Computed values

## LuCuAs₂ (P4/nmm, #129)
phonons alone in PBEsol, at 300 K results
electronic mean free path ℓ at room temperature: 10.5 nm